formula & symmetry & case & functional & remark & result \\
\hline
Ti₈Ga₄C₃N & P-3m1 & - & r²SCAN & metallic, and in good metals electrons carry most of the heat & bulk over shear modulus 1.29; longitudinal sound speed 7.57 km/s; transverse sound speed 4.67 km/s; mean sound speed 5.16 km/s; Debye temperature 646 K; minimum lattice thermal conductivity 1.7 W/(m K) \\
Fr₃Rb₅H₈ & R-3m & - & r2SCAN+rVV10 shifted to the HSE06 gap & - & refractive index at long wavelengths 1.70; electronic permittivity 2.88; refractive index at 589 nm 1.76; birefringence at long wavelengths 0.002; birefringence at 589 nm 0.003; Abbe number 14 \\
CuCo₂Fe₃(PO₄)₆ & P1 & - & r2SCAN+U & - & states at the Fermi level per eV per atom of its element (Cu 3d) 0.033; states at the Fermi level per eV per atom of its element (Co 3d) 0.33; states at the Fermi level per eV per atom of its element (Fe 3d) 0.066; states at the Fermi level per eV per atom of its element (P 3p) 0.003; states at the Fermi level per eV per atom of its element (O 2p) 0.13 \\
AgInAl₄Te₈ & C2 & - & r2SCAN+rVV10 & without LO-TO splitting & top optical phonon 345 cm⁻¹ \\
Al3Ga2N4P & Imm2 & - & GGA-PBEsol & - & shear modulus (Hill average) 89.79 GPa; Young's modulus (Hill average) 226.8 GPa; highest zone-centre vibration of the computed cell 726.8 cm⁻¹; energy of mixing from Al5N4P and Ga5N4P in the Imm2 structure -7.549 meV/atom; Poisson's ratio (Hill average) 0.263; Vickers hardness (empirical estimate) 13.56 GPa \\
Ca2ScZrO6 & P21/c & - & r²SCAN & - & resistivity times mean free path along worst axis 69.6 ×10⁻¹⁶ Ω m²; spin polarisation of current -100 % \\
Nb₅Ru₆Ga & C2/m & - & r²SCAN & - & field gradient Vzz (Ga) 1.50 ×10²¹ V/m²; field gradient's asymmetry (Ga) 0.68; quadrupole coupling size (Ga) 6.18 MHz; highest NQR line (Ga) 3.32 MHz \\
SrHfO₃ & Cmcm & +2% (001) biaxial strain, out-of-plane dimension fixed & GGA-PBEsol & - & lowest optical phonon at the zone centre (negative if imaginary) -74.39 cm⁻¹; mean electronic relative permittivity 4.470; long-wavelength refractive index (mean over directions) 2.114 \\
LaNiRhGaSb & P4/nmm & - & r²SCAN & - & quadrupole coupling size (Ni) 2.17 MHz; highest NQR line (Ni) 1.09 MHz; field gradient Vzz (Rh) -2.49 ×10²¹ V/m²; field gradient's asymmetry (Rh) 0.00; field gradient Vzz (Ga) 6.26 ×10²¹ V/m²; field gradient's asymmetry (Ga) 0.00 \\
FeNb₄V₃Se₂₀ & Pm & - & r2SCAN+rVV10 & - & net moment 0.2 μB per atom \\
CaMnF6 & R-3 & -4.5% uniaxial strain along [0001], other dimensions held & GGA-PBEsol & - & lowest optical phonon at the zone centre (negative if imaginary) 91.90 cm⁻¹ \\
PtZnSi & F-43m & - & GGA-PBEsol & - & elastic constant C44 16.86 GPa; Drude plasma energy (mean over directions) 8.203 eV; resistivity times mean free path, ρλ (mean over directions) 7.765 10⁻¹⁶ Ω m²; Poisson's ratio (Hill average) 0.458; longitudinal speed of sound in a polycrystal 4.152 km/s; transverse speed of sound in a polycrystal 1.160 km/s \\